Computed values

Na<sub>14</sub>Li in P4<sub>2</sub>/mnm | r2SCAN meta-GGA | unit cell volume 1106 Å³ | number of formula units Z 2 | volume per atom 36.85 Å³